At the r2SCAN level, Fᵢ in V₁₂Al₃C₈ (space group P6₃/mcm) shows a binding energy for single-F insertion of 2.33 eV, an excess volume of the cell with one added F atom over the pristine cell of 7.0 Å^3 and a net cell magnetic moment change ΔM for one added F atom of 0.00 μ_B.
At the r2SCAN+rVV10 with HSE06 band edges level, SnWO₄(100) on a Mg₂SiO₄(100) substrate shows a band offset VBM(SnWO₄) − VBM(Mg₂SiO₄) of 1.45 eV and a band offset CBM(SnWO₄) − CBM(Mg₂SiO₄) of -3.56 eV.
According to r2SCAN, YTi₃N₅ (space group P1̄) has a ΔHf of -1.63 eV/atom.
According to HISS, MgCd2Zn2O5 (space group R3m) (+2% biaxial strain in the (10-10) plane) has a calculated E_gap of 2.54 eV.